Calculated properties

We ran HSE06 + spin-orbit coupling on p-type transport in SbTeI (antimony telluroiodide) [No. 12] and found that its Seebeck coefficient at 300 K (doping 1e+18 per cm³) is 529 μV/K, its Seebeck coefficient at 300 K (doping 1e+19 per cm³) is 333 μV/K, its Seebeck coefficient at 300 K (doping 1e+20 per cm³) is 155 μV/K and its Seebeck coefficient at 300 K (doping 1e+21 per cm³) is 53 μV/K.
When CB electrons in BiZnBa2As [No. 11] is calculated with HSE06 + spin-orbit coupling, the Seebeck coefficient at 300 K (doping 1e+18 per cm³) is -560 μV/K, the Seebeck coefficient at 300 K (doping 1e+19 per cm³) is -364 μV/K, the Seebeck coefficient at 300 K (doping 1e+20 per cm³) is -181 μV/K and the Seebeck coefficient at 300 K (doping 1e+21 per cm³) is -52 μV/K.
We ran HSE06 + spin-orbit coupling on p-type transport in SnBa2Te2S2 [No. 11] and found that its Seebeck coefficient at 300 K (doping 1e+18 per cm³) is 417 μV/K, its Seebeck coefficient at 300 K (doping 1e+19 per cm³) is 227 μV/K, its Seebeck coefficient at 300 K (doping 1e+20 per cm³) is 83 μV/K and its Seebeck coefficient at 300 K (doping 1e+21 per cm³) is 15 μV/K.
We ran r²SCAN + spin-orbit coupling on p-type transport in CaAl2O7B2 [No. 167] (remark: The holes are so heavy that they may hop rather than move in bands, which the calculation assumes) and found that its Seebeck coefficient at 300 K (doping 1e+18 per cm³) is 797 μV/K, its Seebeck coefficient at 300 K (doping 1e+19 per cm³) is 599 μV/K, its Seebeck coefficient at 300 K (doping 1e+20 per cm³) is 401 μV/K and its Seebeck coefficient at 300 K (doping 1e+21 per cm³) is 208 μV/K.
When CB electrons in PdBaO3 [No. 186] is calculated with r²SCAN + spin-orbit coupling, the Seebeck coefficient at 300 K (doping 1e+18 per cm³) is -739 μV/K, the Seebeck coefficient at 300 K (doping 1e+19 per cm³) is -541 μV/K, the Seebeck coefficient at 300 K (doping 1e+20 per cm³) is -344 μV/K and the Seebeck coefficient at 300 K (doping 1e+21 per cm³) is -154 μV/K.
When p-type transport in BiKO2 [No. 15] is calculated with HSE06 + spin-orbit coupling, the Seebeck coefficient at 300 K (doping 1e+18 per cm³) is 576 μV/K, the Seebeck coefficient at 300 K (doping 1e+19 per cm³) is 379 μV/K, the Seebeck coefficient at 300 K (doping 1e+20 per cm³) is 191 μV/K and the Seebeck coefficient at 300 K (doping 1e+21 per cm³) is 67 μV/K.
When electrons in CaS2O7 [P-1] is calculated with HSE06 + spin-orbit coupling, the Seebeck coefficient at 300 K (doping 1e+18 per cm³) is -434 μV/K, the Seebeck coefficient at 300 K (doping 1e+19 per cm³) is -242 μV/K and the Seebeck coefficient at 300 K (doping 1e+20 per cm³) is -84 μV/K.
We ran r²SCAN + spin-orbit coupling on p-type transport in C10H16Li4N2O10 [No. 2] (remark: The holes are so heavy that they may hop rather than move in bands, which the calculation assumes) and found that its Seebeck coefficient at 300 K (doping 1e+18 per cm³) is 749 μV/K, its Seebeck coefficient at 300 K (doping 1e+19 per cm³) is 550 μV/K, its Seebeck coefficient at 300 K (doping 1e+20 per cm³) is 351 μV/K and its Seebeck coefficient at 300 K (doping 1e+21 per cm³) is 146 μV/K.
We ran HSE06 + spin-orbit coupling on CB electrons in MgC2 (magnesium acetylide) [No. 136] and found that its Seebeck coefficient at 300 K (doping 1e+18 per cm³) is -402 μV/K, its Seebeck coefficient at 300 K (doping 1e+19 per cm³) is -212 μV/K and its Seebeck coefficient at 300 K (doping 1e+20 per cm³) is -67 μV/K.
When CB electrons in RbSb2 [No. 12] is calculated with r²SCAN + spin-orbit coupling (remark: The undoped crystal's own electrons and holes change the coefficient by 10 μV/K or more up to 10¹⁸ per cm³ at 600 K and up to 10¹⁹ at 900 K, and the second set's often at heavier doping and lower temperature too. Those values hang on the gap, and on giving electrons and holes the same relaxation time. r2SCAN usually makes a gap too narrow. HSE06 gives these bands a gap of 0.83 eV), the Seebeck coefficient at 300 K (doping 1e+18 per cm³) is -458 μV/K, the Seebeck coefficient at 300 K (doping 1e+19 per cm³) is -278 μV/K, the Seebeck coefficient at 300 K (doping 1e+20 per cm³) is -143 μV/K and the Seebeck coefficient at 300 K (doping 1e+21 per cm³) is -54 μV/K.
We ran r²SCAN + spin-orbit coupling on CB electrons in BeBaSiO4 [No. 8] and found that its Seebeck coefficient at 300 K (doping 1e+18 per cm³) is -408 μV/K, its Seebeck coefficient at 300 K (doping 1e+19 per cm³) is -216 μV/K and its Seebeck coefficient at 300 K (doping 1e+20 per cm³) is -70 μV/K.
When p-type transport in SnHgCu2Te3S [No. 8] is calculated with r²SCAN + spin-orbit coupling (remark: The undoped crystal's own electrons and holes change the coefficient by 10 μV/K or more up to 10²⁰ per cm³ at 300 K, up to 10²⁰ at 600 K and up to 10²⁰ at 900 K, and the second set's often at heavier doping and lower temperature too. Those values, of which some even have their sign reversed, hang on the overlap, and on giving electrons and holes the same relaxation time. r2SCAN can close a real gap. HSE06 gives these bands a gap of 0.25 eV), the Seebeck coefficient at 300 K (doping 1e+18 per cm³) is 4 μV/K, the Seebeck coefficient at 300 K (doping 1e+19 per cm³) is 13 μV/K, the Seebeck coefficient at 300 K (doping 1e+20 per cm³) is 54 μV/K and the Seebeck coefficient at 300 K (doping 1e+21 per cm³) is 45 μV/K.
We ran r²SCAN + spin-orbit coupling on p-type transport in GaZn3YBaO7 [No. 186] and found that its Seebeck coefficient at 300 K (doping 1e+18 per cm³) is 750 μV/K, its Seebeck coefficient at 300 K (doping 1e+19 per cm³) is 552 μV/K, its Seebeck coefficient at 300 K (doping 1e+20 per cm³) is 354 μV/K and its Seebeck coefficient at 300 K (doping 1e+21 per cm³) is 159 μV/K.
We ran r²SCAN + spin-orbit coupling on p-type transport in InOF (indium oxyfluoride) [No. 70] and found that its Seebeck coefficient at 300 K (doping 1e+18 per cm³) is 519 μV/K, its Seebeck coefficient at 300 K (doping 1e+19 per cm³) is 324 μV/K, its Seebeck coefficient at 300 K (doping 1e+20 per cm³) is 152 μV/K and its Seebeck coefficient at 300 K (doping 1e+21 per cm³) is 111 μV/K.
We ran HSE06 + spin-orbit coupling on p-type transport in ScBi3O6 [No. 14] and found that its Seebeck coefficient at 300 K (doping 1e+18 per cm³) is 608 μV/K, its Seebeck coefficient at 300 K (doping 1e+19 per cm³) is 414 μV/K, its Seebeck coefficient at 300 K (doping 1e+20 per cm³) is 243 μV/K and its Seebeck coefficient at 300 K (doping 1e+21 per cm³) is 104 μV/K.
When p-type transport in TlHCO2 (thallium formate) [No. 52] is calculated with HSE06 + spin-orbit coupling, the Seebeck coefficient at 300 K (doping 1e+18 per cm³) is 584 μV/K, the Seebeck coefficient at 300 K (doping 1e+19 per cm³) is 386 μV/K, the Seebeck coefficient at 300 K (doping 1e+20 per cm³) is 193 μV/K and the Seebeck coefficient at 300 K (doping 1e+21 per cm³) is 48 μV/K.
When CB electrons in ScCuSrS3 [No. 63] is calculated with HSE06 + spin-orbit coupling, the Seebeck coefficient at 300 K (doping 1e+18 per cm³) is -451 μV/K, the Seebeck coefficient at 300 K (doping 1e+19 per cm³) is -257 μV/K, the Seebeck coefficient at 300 K (doping 1e+20 per cm³) is -96 μV/K and the Seebeck coefficient at 300 K (doping 1e+21 per cm³) is -27 μV/K.
When p-type transport in ordered CuIn0.5Al0.5S2 [No. 82] is calculated with HSE06 + spin-orbit coupling, the Seebeck coefficient at 300 K (doping 1e+18 per cm³) is 654 μV/K, the Seebeck coefficient at 300 K (doping 1e+19 per cm³) is 456 μV/K, the Seebeck coefficient at 300 K (doping 1e+20 per cm³) is 262 μV/K and the Seebeck coefficient at 300 K (doping 1e+21 per cm³) is 95 μV/K.
We ran r²SCAN + spin-orbit coupling on p-type transport in α-BBO and found that its Seebeck coefficient at 300 K (doping 1e+18 per cm³) is 716 μV/K, its Seebeck coefficient at 300 K (doping 1e+19 per cm³) is 518 μV/K, its Seebeck coefficient at 300 K (doping 1e+20 per cm³) is 318 μV/K and its Seebeck coefficient at 300 K (doping 1e+21 per cm³) is 113 μV/K.
When electrons in La5Pb3P [P63/mcm] is calculated with HSE06 + spin-orbit coupling, the Seebeck coefficient at 300 K (doping 1e+18 per cm³) is -68 μV/K, the Seebeck coefficient at 300 K (doping 1e+19 per cm³) is -89 μV/K, the Seebeck coefficient at 300 K (doping 1e+20 per cm³) is -145 μV/K and the Seebeck coefficient at 300 K (doping 1e+21 per cm³) is -33 μV/K.
When CB electrons in antifluorite magnesium germanide is calculated with HSE06 + spin-orbit coupling, the Seebeck coefficient at 300 K (doping 1e+18 per cm³) is -417 μV/K, the Seebeck coefficient at 300 K (doping 1e+19 per cm³) is -226 μV/K, the Seebeck coefficient at 300 K (doping 1e+20 per cm³) is -81 μV/K and the Seebeck coefficient at 300 K (doping 1e+21 per cm³) is -31 μV/K.
When CB electrons in wulfenite (lead molybdate) is calculated with r²SCAN + spin-orbit coupling, the Seebeck coefficient at 300 K (doping 1e+18 per cm³) is -661 μV/K, the Seebeck coefficient at 300 K (doping 1e+19 per cm³) is -463 μV/K, the Seebeck coefficient at 300 K (doping 1e+20 per cm³) is -265 μV/K and the Seebeck coefficient at 300 K (doping 1e+21 per cm³) is -80 μV/K.
We ran HSE06 + spin-orbit coupling on CB electrons in BaGeTeO6 [No. 149] and found that its Seebeck coefficient at 300 K (doping 1e+18 per cm³) is -400 μV/K, its Seebeck coefficient at 300 K (doping 1e+19 per cm³) is -210 μV/K and its Seebeck coefficient at 300 K (doping 1e+20 per cm³) is -67 μV/K.
We ran r²SCAN + spin-orbit coupling on CB electrons in ordered Ga0.5Al0.5PS4 [No. 16] and found that its Seebeck coefficient at 300 K (doping 1e+18 per cm³) is -698 μV/K, its Seebeck coefficient at 300 K (doping 1e+19 per cm³) is -500 μV/K, its Seebeck coefficient at 300 K (doping 1e+20 per cm³) is -303 μV/K and its Seebeck coefficient at 300 K (doping 1e+21 per cm³) is -114 μV/K.
When p-type transport in ScBiSe3 [No. 11] is calculated with r²SCAN + spin-orbit coupling (remark: The undoped crystal's own electrons and holes change the coefficient by 10 μV/K or more up to 10¹⁸ per cm³ at 600 K and up to 10¹⁹ at 900 K, and the second set's often at heavier doping and lower temperature too. Those values hang on the gap, and on giving electrons and holes the same relaxation time. r2SCAN usually makes a gap too narrow. HSE06 gives these bands a gap of 0.84 eV), the Seebeck coefficient at 300 K (doping 1e+18 per cm³) is 483 μV/K, the Seebeck coefficient at 300 K (doping 1e+19 per cm³) is 285 μV/K, the Seebeck coefficient at 300 K (doping 1e+20 per cm³) is 100 μV/K and the Seebeck coefficient at 300 K (doping 1e+21 per cm³) is 31 μV/K.
We ran r²SCAN + spin-orbit coupling on holes in BaMg2Pb2 [P4/nmm] (remark: The undoped crystal's own electrons and holes change the coefficient by 10 μV/K or more up to 10²¹ per cm³ at 300 K, up to 10²¹ at 600 K and up to 10²¹ at 900 K, and the second set's often at heavier doping and lower temperature too. Those values, of which some even have their sign reversed, hang on the overlap, and on giving electrons and holes the same relaxation time. r2SCAN can close a real gap. HSE06 gives these bands no gap) and found that its Seebeck coefficient at 300 K (doping 1e+18 per cm³) is -20 μV/K, its Seebeck coefficient at 300 K (doping 1e+20 per cm³) is -25 μV/K and its Seebeck coefficient at 300 K (doping 1e+21 per cm³) is -58 μV/K.
We ran HSE06 + spin-orbit coupling on CB electrons in Sr3Ga3Ge2NbO14 [No. 150] and found that its Seebeck coefficient at 300 K (doping 1e+18 per cm³) is -488 μV/K, its Seebeck coefficient at 300 K (doping 1e+19 per cm³) is -294 μV/K, its Seebeck coefficient at 300 K (doping 1e+20 per cm³) is -134 μV/K and its Seebeck coefficient at 300 K (doping 1e+21 per cm³) is -48 μV/K.
When CB electrons in GaNbO4 (gallium niobate) [No. 30] is calculated with HSE06 + spin-orbit coupling, the Seebeck coefficient at 300 K (doping 1e+18 per cm³) is -760 μV/K, the Seebeck coefficient at 300 K (doping 1e+19 per cm³) is -562 μV/K, the Seebeck coefficient at 300 K (doping 1e+20 per cm³) is -367 μV/K and the Seebeck coefficient at 300 K (doping 1e+21 per cm³) is -187 μV/K.
When p-type transport in α-vanadium pentoxide is calculated with HSE06 + spin-orbit coupling, the Seebeck coefficient at 300 K (doping 1e+18 per cm³) is 695 μV/K, the Seebeck coefficient at 300 K (doping 1e+19 per cm³) is 497 μV/K, the Seebeck coefficient at 300 K (doping 1e+20 per cm³) is 300 μV/K and the Seebeck coefficient at 300 K (doping 1e+21 per cm³) is 124 μV/K.
We ran HSE06 + spin-orbit coupling on p-type transport in ordered Ba0.5Sr0.5O [No. 166] and found that its Seebeck coefficient at 300 K (doping 1e+18 per cm³) is 731 μV/K, its Seebeck coefficient at 300 K (doping 1e+19 per cm³) is 533 μV/K, its Seebeck coefficient at 300 K (doping 1e+20 per cm³) is 342 μV/K and its Seebeck coefficient at 300 K (doping 1e+21 per cm³) is 186 μV/K.
We ran r²SCAN + spin-orbit coupling on electrons in gray As [R-3m] (remark: The undoped crystal's own electrons and holes change the coefficient by 10 μV/K or more up to 10²⁰ per cm³ at 300 K, up to 10²¹ at 600 K and up to 10²¹ at 900 K, and the second set's often at heavier doping and lower temperature too. Those values, of which some even have their sign reversed, hang on the overlap, and on giving electrons and holes the same relaxation time. r2SCAN can close a real gap. HSE06 gives these bands no gap) and found that its Seebeck coefficient at 300 K (doping 1e+18 per cm³) is 12 μV/K, its Seebeck coefficient at 300 K (doping 1e+19 per cm³) is 12 μV/K, its Seebeck coefficient at 300 K (doping 1e+20 per cm³) is 11 μV/K and its Seebeck coefficient at 300 K (doping 1e+21 per cm³) is -22 μV/K.
We ran r²SCAN + spin-orbit coupling on p-type transport in InBa3B9O18 [No. 176] and found that its Seebeck coefficient at 300 K (doping 1e+18 per cm³) is 706 μV/K, its Seebeck coefficient at 300 K (doping 1e+19 per cm³) is 508 μV/K, its Seebeck coefficient at 300 K (doping 1e+20 per cm³) is 310 μV/K and its Seebeck coefficient at 300 K (doping 1e+21 per cm³) is 113 μV/K.